Computed values

Sr2AuAs in No. 225 by r2SCAN -> unit cell volume (Z = 4) 441.7 Å³
β-Pb3(PO4)2 by r2SCAN -> unit cell volume (hexagonal axes) 530.4 Å³, number of formula units Z 3
GaSbS2 in No. 13 by r2SCAN -> cell volume V 174.6 Å³, number of atoms in the cell 8
CsAgBi2S4 in Cmc21 by r2SCAN+D3 -> cell volume 897.0 Å³, number of formula units Z 4
Sc2Zr2O7 in Cmm2 by r2SCAN -> unit cell volume (22 atoms) 268.0 Å³
Cd4SeSTe2 in Aem2 by HSE06 -> cell volume 993.2 Å³, number of atoms in the cell 32
Cd3Zn2Se4Te in Cm by PBEsol -> unit cell volume 535.2 Å³, number of atoms in the cell 20
ordered Ge0.25Si0.75O2 in No. 12 by PET-OMAD-S (machine-learned potential) -> unit cell volume 197.6 Å³, number of atoms in the cell 24